{"compound": "double perovskite cesium sodium iron chloride", "method": "r2SCAN+rVV10", "unit cell volume [Å³]": 1078, "number of formula units Z": 4, "volume per atom [Å³]": 26.96}
{"compound": "Ta6W5Sn2", "space_group": "I4/mmm", "method": "r2SCAN", "conventional cell volume [Å³]": 477.4, "number of formula units Z": 2}
{"compound": "Cu2Ag6In", "space_group": "No. 71", "method": "PBEsol", "cell volume V (18 atoms) [Å³]": 288.5}
{"compound": "ordered V3W0.5Mo0.5", "space_group": "No. 123", "method": "PET-OMAD-S (machine-learned potential)", "unit-cell volume [Å³]": 108.3, "number of atoms in the cell": 8}
{"compound": "NbWS2Se2", "space_group": "No. 6", "method": "r2SCAN+D3(BJ)", "unit cell volume [Å³]": 239.5, "number of formula units Z": 2}
{"compound": "MoPt2-type VPt2", "method": "MEAM (force field)", "volume of the unit cell (Z = 2) [Å³]": 86.30}
{"compound": "Ba2LuAuO6", "space_group": "No. 225", "method": "PBEsol", "unit cell volume (40 atoms) [Å³]": 565.3}
{"compound": "Fe2Pt3Ni2", "space_group": "No. 107", "method": "PET-OMat-S (machine-learned potential)", "unit cell volume [Å³]": 186.2, "number of atoms in the cell": 14, "volume per atom [Å³]": 13.30}